tantalum monohydride (space group #66), (110) surface plane, terminated by half a layer of TaH2, with Ta beneath
functional: r²SCAN
average surface stress (fxx + fyy)/2 (positive in tension): 2.3 N/m

Cu2HgSiSe3S (space group #8), (010) surface plane, Cu-terminated, with Se beneath
functional: r²SCAN
average surface stress (fxx + fyy)/2 (positive in tension): 0.1 N/m

KCuUS3 (space group #63), (010) surface plane, K-terminated, with 2 S beneath
functional: r²SCAN
average surface stress (fxx + fyy)/2 (positive in tension): -0.2 N/m

ordered Ba0.5Sr0.5Mg (space group #225), (111) surface plane, terminated by half a layer of Sr, with Mg beneath
functional: r²SCAN
average surface stress (fxx + fyy)/2 (positive in tension): 0.1 N/m

AlB2-type yttrium diboride (space group #191), (10-11) surface plane, B-terminated, with Y beneath
functional: r²SCAN
average surface stress (fxx + fyy)/2 (positive in tension): 2.6 N/m

EuB6 (space group Pm-3m), (100) surface, ending in half a plane of Eu over B
functional: r²SCAN
average surface stress (fxx + fyy)/2 (positive in tension): -1.2 N/m

Rb2PaF7 (space group C2/c), (001) surface, ending in F over F and Rb
functional: r²SCAN
average surface stress (fxx + fyy)/2 (positive in tension): 0.5 N/m

KNaPrNbO5 (space group #129), (101) surface plane, Na-terminated, with 2 O beneath
functional: r²SCAN
average surface stress (fxx + fyy)/2 (positive in tension): 0.1 N/m

BaPd2SbP (space group I4/mmm), (101) surface, ending in half a plane of Pd over Ba
functional: r²SCAN
average surface stress (fxx + fyy)/2 (positive in tension): 1.0 N/m

Sc6GeS4 (space group Cmcm), (001) surface, ending in half a plane of Sc over S and Sc
functional: r²SCAN
average surface stress (fxx + fyy)/2 (positive in tension): 0.6 N/m

Tl6SCl4 (space group #128), (001) surface plane, terminated by half a layer of Cl, with Tl beneath
functional: r2SCAN+rVV10
average surface stress (fxx + fyy)/2 (positive in tension): -0.2 N/m

Nb2CP MAX phase, (10-10) surface plane, terminated by P (out of Nb2P), with 2 Nb (out of Nb2P) and 2 C beneath
functional: r²SCAN
average surface stress (fxx + fyy)/2 (positive in tension): 1.5 N/m

Y5Bi4Se (space group #87), (100) surface plane, terminated by half a layer of YSe, with YBi beneath
functional: r2SCAN+rVV10
average surface stress (fxx + fyy)/2 (positive in tension): 0.6 N/m

ScRh2Ge (space group #139), (101) surface plane, terminated by half a layer of Sc, with Rh beneath
functional: r²SCAN
average surface stress (fxx + fyy)/2 (positive in tension): 2.3 N/m

PrCrB4 (space group Pbam), (010) surface, ending in 2 B over Pr
functional: r²SCAN
average surface stress (fxx + fyy)/2 (positive in tension): 0.9 N/m

C20H28N4NiO14 (space group P-1), (001) surface, ending in H over H (out of CHO), HN (out of H2N), H (out of H2N), C, CO (out of CHO), H, H and C
functional: r2SCAN+rVV10
average surface stress (fxx + fyy)/2 (positive in tension): 0.2 N/m

ordered Sr0.5Ca0.5O2 (space group #12), (100) surface plane, O-terminated, with O and SrCa beneath
functional: r²SCAN
average surface stress (fxx + fyy)/2 (positive in tension): 1.6 N/m

Ag2Cu2TeO6 (space group C2/m), (001) surface, ending in half a plane of Ag over 2 O
functional: r²SCAN
average surface stress (fxx + fyy)/2 (positive in tension): -0.4 N/m

CuInGa4Se8 (space group P-42m), (001) surface, ending in half a plane of Cu over 2 Se
functional: r2SCAN+rVV10
average surface stress (fxx + fyy)/2 (positive in tension): 0.1 N/m

SmCrB4 (space group #55), (211) surface plane, terminated by 2 B, with SmCrB2 beneath
functional: r²SCAN
average surface stress (fxx + fyy)/2 (positive in tension): 1.6 N/m

Y2S3 (space group Pnma), (100) surface, ending in S over Y and S
functional: r²SCAN
average surface stress (fxx + fyy)/2 (positive in tension): 0.1 N/m

HoRuSi (space group #62), (100) surface plane, Ho-terminated, with Ru beneath
functional: r²SCAN
average surface stress (fxx + fyy)/2 (positive in tension): 2.4 N/m

La2PtAl6Si4 (space group R-3m), (10-11) surface, ending in La over Al
functional: r²SCAN
average surface stress (fxx + fyy)/2 (positive in tension): 0.5 N/m